Computed values

* NbNiSe3 (P21/m): r²SCAN+rVV10 (remark: metallic, and in good metals electrons carry most of the heat) bulk modulus divided by modulus of rigidity 1.65, longitudinal acoustic velocity 3.34 km/s, sound velocity vT (shear mode) 1.93 km/s, Debye velocity 2.15 km/s, characteristic Debye temperature Θ 230 K, lower limit of lattice thermal conductivity 0.52 W/(m K)
* CoNi₇ (P-6m2): r2SCAN meta-GGA (remark: metallic, and in good metals electrons carry most of the heat) bulk modulus divided by modulus of rigidity 2.74, longitudinal acoustic velocity 5.94 km/s, sound velocity vT (shear mode) 2.94 km/s, Debye velocity 3.30 km/s, characteristic Debye temperature Θ 448 K, lower limit of lattice thermal conductivity 1.4 W/(m K)
* CsSiTe3 (Cc): r²SCAN+rVV10 bulk modulus divided by modulus of rigidity 1.99, longitudinal acoustic velocity 2.26 km/s, sound velocity vT (shear mode) 1.24 km/s, Debye velocity 1.38 km/s, characteristic Debye temperature Θ 122 K, lower limit of lattice thermal conductivity 0.23 W/(m K)
* Ag4As (I4/m): r2SCAN meta-GGA (remark: metallic, and in good metals electrons carry most of the heat) bulk modulus divided by modulus of rigidity 4.89, longitudinal acoustic velocity 3.61 km/s, sound velocity vT (shear mode) 1.45 km/s, Debye velocity 1.64 km/s, characteristic Debye temperature Θ 187 K, lower limit of lattice thermal conductivity 0.53 W/(m K)